DFT results

| Compound | Symmetry | Theory | Result |
|---|---|---|---|
| ScIrAl | P-62m | DFT-r2SCAN | unit cell volume (Z = 3) 153.6 Å³; volume per atom 17.07 Å³ |
| Ni2Ge | P-62m | optB88-vdW | volume of the unit cell 110.6 Å³; number of atoms in the cell 9 |
| InGaS2 | P21/m | HISS | unit cell volume (8 atoms) 227.2 Å³ |
| Y8GeP3Se4 | R-3m | DFT-r2SCAN | unit cell volume (hexagonal axes, Z = 3) 1144 Å³ |
| ZrV2Ga4 | I4/mmm | DFT-PBEsol | conventional cell volume 209.8 Å³; number of atoms in the cell 14 |
| W5Mo | C2/m | PET-OMat-S (machine-learned potential) | unit-cell volume 193.3 Å³; number of atoms in the cell 12; volume per atom 16.11 Å³ |
| Ta2VC3 | P-6 | DFT-PBEsol | unit cell volume 65.78 Å³; number of formula units Z 1 |
| Co5Pt4 | Cmcm | DFT-r2SCAN | unit cell volume 470.5 Å³; number of atoms in the cell 36; volume per atom 13.07 Å³ |